Calculated properties

1. Nb5Te8 [C2/m]: r2SCAN+rVV10 Bader partial charge averaged over Nb sites 1.12 e, Bader partial charge averaged over Te sites -0.70 e
2. YCu3Ga2 [Cmmm]: r2SCAN meta-GGA Bader partial charge averaged over Y sites 1.70 e, Bader partial charge averaged over Cu sites -0.41 e, Bader partial charge averaged over Ga sites -0.24 e
3. Ba₂AcSbO₆ [R3̄]: r2SCAN meta-GGA Bader partial charge averaged over Ba sites 1.58 e, Bader partial charge averaged over Ac sites 2.23 e, Bader partial charge averaged over Sb sites 3.02 e, Bader partial charge averaged over O sites -1.40 e
4. LiSc₃Ru₂ [P4/mmm]: r2SCAN meta-GGA Bader partial charge averaged over Li sites 0.83 e, Bader partial charge averaged over Sc sites 1.12 e, Bader partial charge averaged over Ru sites -2.10 e
5. Ba₃ScIrO₆ [R3̄c]: r2SCAN meta-GGA Bader partial charge averaged over Ba sites 1.53 e, Bader partial charge averaged over Sc sites 2.00 e, Bader partial charge averaged over Ir sites 1.25 e, Bader partial charge averaged over O sites -1.31 e
6. YCuAl₁₁ [C2/m]: r2SCAN meta-GGA Bader partial charge averaged over Y sites 1.57 e, Bader partial charge averaged over Cu sites -1.58 e, Bader partial charge averaged over Al sites 0.00 e
7. TiPt6Zn [P4/mmm]: r2SCAN meta-GGA Bader partial charge averaged over Ti sites 1.71 e, Bader partial charge averaged over Pt sites -0.41 e, Bader partial charge averaged over Zn sites 0.77 e
8. Ca₂MgPd₃Ga₄ [P4̄m2]: r2SCAN meta-GGA Bader partial charge averaged over Ca sites 1.41 e, Bader partial charge averaged over Mg sites 1.50 e, Bader partial charge averaged over Pd sites -1.18 e, Bader partial charge averaged over Ga sites -0.20 e
9. InNb₆S₈ [P3̄]: r2SCAN meta-GGA Bader partial charge averaged over In sites 0.63 e, Bader partial charge averaged over Nb sites 1.38 e, Bader partial charge averaged over S sites -1.11 e
10. RbBiZn₂Br₈ [R3̄]: r2SCAN+rVV10 Bader partial charge averaged over Rb sites 0.89 e, Bader partial charge averaged over Bi sites 1.55 e, Bader partial charge averaged over Zn sites 1.02 e, Bader partial charge averaged over Br sites -0.56 e
11. C₁₅H₉NO₃ [P1̄]: r2SCAN+rVV10 Bader partial charge averaged over C sites 0.28 e, Bader partial charge averaged over H sites 0.09 e, Bader partial charge averaged over O sites -1.18 e, Bader partial charge averaged over N sites -1.40 e
12. Ni₂Si (dinickel silicide) [P4/nmm]: r2SCAN meta-GGA Bader partial charge averaged over Ni sites -0.24 e, Bader partial charge averaged over Si sites 0.49 e